- InGaTe2 (R3m), temperature: 600, bands: hse06, carriers: electrons, doping: 19: AMSET without the carriers' screening of phonons (r2SCAN's bands fitted to HSE06's, with spin-orbit coupling) μ_n at 600 K from AMSET 133 cm² V⁻¹ s⁻¹, second-best-axis μ_n at 600 K computed with AMSET 129 cm² V⁻¹ s⁻¹, fraction of electron scattering due to polar phonons in the pure crystal at 600 K 87 %, intrinsic electron–polar-phonon scattering rate at 600 K 47.2 per ps, AMSET-calculated mobility at 600 K for an electron concentration of 10¹⁹ cm⁻³ 102 cm² V⁻¹ s⁻¹, n-type electrical conductivity from AMSET at a carrier density of 10¹⁹ cm⁻³ and T = 600 K 163 S/cm